Simulation summary

With r²SCAN, we obtain for HgGeF6 (R-3) a unit cell volume (hexagonal axes) of 320.3 Å³ and a number of atoms in the cell of 24.
With HSE, we obtain for Li3BiF6 (lithium bismuth fluoride) (Fm-3m) a unit cell volume (Z = 4) of 400.8 Å³ and a volume per atom of 10.02 Å³.
With r²SCAN, we obtain for SrLu2O4 (strontium lutetium oxide) (Pnma) a volume of the conventional unit cell (Z = 4) of 389.5 Å³.
Calculations on Zr2Co2PSb (R3m) with GGA-PBE yield a volume of the unit cell (hexagonal axes) of 309.6 Å³, a number of formula units Z of 3 and a volume per atom of 17.20 Å³.
Calculations on Fe5Ir7 (I-4m2) with r²SCAN yield a unit cell volume of 322.3 Å³ and a number of formula units Z of 2.
With DFT-LDA, we obtain for intermetallic Ga2Al3Bi5 (I-4m2) a conventional cell volume of 621.9 Å³ and a number of formula units Z of 2.
Calculations on GeIn4STe6 (P-3m1) with r2SCAN+rVV10 yield a volume of the conventional unit cell of 353.7 Å³, a number of formula units Z of 1 and a volume per atom of 29.48 Å³.
With GGA-PBEsol, we obtain for cubic perovskite NbBaO3 (Pm-3m) a cell volume V of 67.61 Å³ and a number of formula units Z of 1.